DFT results

Q: What does r2SCAN+rVV10 give for tetragonal ZnP2(001)?
A: The depth of the valence band maximum below the vacuum level in semilocal DFT is 5.12 eV and the depth of the conduction band minimum below the vacuum level in semilocal DFT is 3.54 eV.

Q: What does r2SCAN+rVV10 give for monoclinic Nb4Tl2O11(100) (space group C2) (against: water)?
A: The depth of the valence band maximum below the vacuum level in semilocal DFT is 6.01 eV and the depth of the conduction band minimum below the vacuum level in semilocal DFT is 3.76 eV.